First-principles data

| formula | space group | theory | remark | result |
|---|---|---|---|---|
| NbSn2Se2Te4 | P3m1, No. 156 | rVV10 | - | volume of the unit cell 259.9 Å³; number of formula units Z 1 |
| Ho2ZnS4 | Pnma | DFT-r2SCAN | - | volume of the unit cell (28 atoms) 661.1 Å³ |
| MoRu3 | Pmmn | DFT-r2SCAN | - | volume of the unit cell (24 atoms) 336.7 Å³; volume per atom 14.03 Å³ |
| ZrTiCu2 | P4/mmm, No. 123 | EAM (force field) | - | volume of the unit cell 61.36 Å³; number of formula units Z 1; volume per atom 15.34 Å³ |
| CdO | R3m | BEEF-vdW | - | volume of the unit cell (hexagonal axes, 30 atoms) 523.5 Å³ |
| MgAl2SnO6 | R3 | rigid-ion Morse (force field) | - | volume of the unit cell (hexagonal axes) 292.9 Å³; number of atoms in the cell 30; volume per atom 9.762 Å³ |
| HfGeTi2O8 | Pmm2, No. 25 | PET-OMAD-S+D3(BJ) (machine-learned potential) | doubtful: it relaxed to a cell whose proportions differ from the given one's by over 8% | volume of the unit cell 123.9 Å³; number of formula units Z 1 |
| SrZnO2 (strontium zinc oxide) | Cmcm, No. 63 | r²SCAN+U | - | volume of the unit cell (16 atoms) 220.3 Å³ |
| Sr3Zr3In2C2 | P-4m2 | DFT-r2SCAN | - | volume of the unit cell 238.8 Å³; number of formula units Z 1 |
| NiRu(BO3)2 | R-3, No. 148 | r²SCAN+U | - | volume of the unit cell (hexagonal axes) 270.9 Å³; number of formula units Z 3 |
| Tl2PbInBr6 | R3 | r²SCAN+rVV10 | - | volume of the unit cell (hexagonal axes) 1075 Å³; number of formula units Z 3 |
| Ti6CN2 | P-31m, No. 162 | DFT-PBEsol | - | volume of the unit cell (9 atoms) 110.9 Å³ |
| TiTaGe2Si2 | F222, No. 22 | DFT-r2SCAN | - | volume of the unit cell 361.3 Å³; number of formula units Z 4; volume per atom 15.05 Å³ |
| RaNiO3 | P63/mmc, No. 194 | r²SCAN+U | - | volume of the unit cell (10 atoms) 139.9 Å³ |
| SbAt3Cl8 | P-1, No. 2 | r²SCAN+rVV10 | - | volume of the unit cell 383.9 Å³; number of formula units Z 1; volume per atom 31.99 Å³ |
| Rb2LiIrH6 | Fm-3m, No. 225 | r²SCAN+rVV10 | - | volume of the unit cell 531.2 Å³; number of atoms in the cell 40; volume per atom 13.28 Å³ |
| V3PdCu3Mg | P4mm, No. 99 | DFT-PBEsol | - | volume of the unit cell 106.0 Å³; number of formula units Z 1 |
| Fe2NiPd | C2/m, No. 12 | PET-OMat-S (machine-learned potential) | - | volume of the unit cell (Z = 2) 100.7 Å³; volume per atom 12.59 Å³ |
| SnSi2 | P3m1, No. 156 | PET-OMat-S (machine-learned potential) | - | volume of the unit cell (12 atoms) 302.7 Å³ |
| YGaAl2N4 | Pmm2, No. 25 | DFT-PBEsol | - | volume of the unit cell (Z = 1) 98.20 Å³; volume per atom 12.28 Å³ |
| GaAl5As6 | Pmm2, No. 25 | DFT-r2SCAN | - | volume of the unit cell (Z = 1) 274.3 Å³; volume per atom 22.86 Å³ |
| ScWB2 | P2/c, No. 13 | DFT-r2SCAN | - | volume of the unit cell (Z = 4) 179.0 Å³ |
| Ta5C6 | P63/mcm, No. 193 | PET-OMAD-S (machine-learned potential) | - | volume of the unit cell 256.2 Å³; number of atoms in the cell 22 |
| IrCu2 | I4/mmm, No. 139 | AM05 | - | volume of the unit cell 74.26 Å³; number of atoms in the cell 6 |